Calculated properties

- Ag7InO4 (C2/m, #12): DFT-PBEsol unit cell volume 424.0 Å³, number of formula units Z 2
- tetragonal perovskite HfSrO3: DFT-PBE unit cell volume (Z = 4) 277.9 Å³